Simulation summary

Calculations on the β-AlGaO$_{3}$/β-Ga$_{2}$O$_{3}$ heterojunction grown on β-AlGaO$_{3}$(001) with a dielectric-dependent hybrid + spin-orbit coupling (remark: this method failed a lab check: barrier for holes) yield a hole barrier from the first layer into the second of -0.099 eV.
With r2SCAN+rVV10 shifted to the HSE06 gap, we obtain for K$_{2}$HfTeSe$_{2}$ [Cmcm] a calculated onset above band gap of 0.47 eV, an onset of direct absorption at 10 per μm of 2.38 eV, a direct absorption at 589 nm of 0.77 per μm and an efficiency of an ideal solar cell 0.5 μm thick by direct absorption of 18.0 %.